Computed values

Conduction electrons in skutterudite rhodium triarsenide was studied in r²SCAN + spin-orbit coupling (remark: The undoped crystal's own electrons and holes change the coefficient by 10 μV/K or more up to 10²⁰ per cm³ at 300 K, up to 10²⁰ at 600 K and up to 10²⁰ at 900 K, and the second set's often at heavier doping and lower temperature too. Those values, of which some even have their sign reversed, hang on the gap, and on giving electrons and holes the same relaxation time. r2SCAN can close a real gap. HSE06 gives these bands a gap of 0.04 eV), where its Seebeck coefficient at 300 K (doping 1e+18 per cm³) equals 16 μV/K, its Seebeck coefficient at 300 K (doping 1e+19 per cm³) equals -120 μV/K, its Seebeck coefficient at 300 K (doping 1e+20 per cm³) equals -230 μV/K and its Seebeck coefficient at 300 K (doping 1e+21 per cm³) equals -66 μV/K.